Computed values

r²SCAN+SOC run on RbK₃Na₂Sb₂ (P3m1) finished: conventional cell volume = 308.7 Å³, number of formula units Z = 1
r²SCAN run on WMoRh₆ (P6̄m2) finished: cell volume V = 112.2 Å³, number of formula units Z = 1
GGA-PBEsol run on Mg3BeSe4 (P-43m) finished: unit cell volume = 188.6 Å³, number of formula units Z = 1
DFT-LDA run on TiSnSi8C10 (Pm) finished: conventional cell volume (Z = 1) = 218.3 Å³
DFT-LDA run on CoPdCuIn (F4̄3m) finished: unit cell volume = 215.4 Å³, number of formula units Z = 4
r²SCAN run on hexagonal GaTe finished: unit-cell volume (Z = 4) = 254.2 Å³, volume per atom = 31.77 Å³
HSE run on ordered Ba₀.₅Ca₀.₅Se₀.₅S₀.₅ (P1) finished: unit cell volume = 353.1 Å³, number of atoms in the cell = 12
GGA-PBEsol run on NaTbSe₂ (R3̄m) finished: unit cell volume (hexagonal axes, 12 atoms) = 302.0 Å³